Calculated properties

According to r²SCAN+rVV10, PaH2I2 in R-3m has a computed E_gap of 0.00 eV.